## PdSiTe4 (Cmc21, #36)
r2SCAN+rVV10 results
reflectance (λ = 450 nm): 55 %
reflectance (λ = 550 nm): 58 %
reflectance (λ = 633 nm): 56 %
reflectance (λ = 650 nm): 55 %